First-principles data

| crystal | space group | functional | remark | result |
|---|---|---|---|---|
| Ba3MnSn2O9 | P-3m1 | r2SCAN+U | - | stiffness matrix element C11 305 GPa; stiffness matrix element C12 90.0 GPa; stiffness matrix element C13 84.5 GPa; stiffness matrix element C33 311 GPa; stiffness matrix element C44 103 GPa; stiffness matrix element C14 6.5 GPa |
| SnV2O6 | C2/m | r²SCAN | - | stiffness matrix element C44 80.4 GPa; stiffness matrix element C55 107 GPa; stiffness matrix element C66 65.4 GPa; stiffness matrix element C15 3.0 GPa; stiffness matrix element C25 -23.9 GPa; stiffness matrix element C35 0.5 GPa |
| CaCo(SO4)2 | C2/m | r2SCAN+U | - | stiffness matrix element C46 -10.9 GPa |
| Sr2ZnSnO5 | Cmc2_1 | r²SCAN | - | stiffness matrix element C11 215 GPa; stiffness matrix element C12 25.6 GPa; stiffness matrix element C13 16.2 GPa; stiffness matrix element C22 102 GPa; stiffness matrix element C23 52.4 GPa; stiffness matrix element C33 67.0 GPa |
| CaRhSi2 | Cmcm | r²SCAN | elastically unstable | stiffness matrix element C11 149 GPa; stiffness matrix element C12 77.3 GPa; stiffness matrix element C13 64.7 GPa; stiffness matrix element C22 194 GPa; stiffness matrix element C23 101 GPa; stiffness matrix element C33 157 GPa |
| Bi6VO12 | R-3 | r²SCAN | - | stiffness matrix element C15 -7.6 GPa |
| GdPSeS3 | P21/m | r2SCAN+rVV10 | - | stiffness matrix element C44 8.3 GPa; stiffness matrix element C55 13.6 GPa; stiffness matrix element C66 5.5 GPa; stiffness matrix element C15 6.2 GPa; stiffness matrix element C25 -0.6 GPa; stiffness matrix element C35 -0.3 GPa |
| Zr2Pd | I4/mcm | r²SCAN | elastically unstable | stiffness matrix element C11 165 GPa; stiffness matrix element C12 141 GPa; stiffness matrix element C13 89.2 GPa; stiffness matrix element C33 199 GPa; stiffness matrix element C44 14.1 GPa; stiffness matrix element C66 -3.1 GPa |